When rhombohedral SnTe is calculated with r2SCAN+rVV10, the magnetic moment is 0.00 μB per formula unit.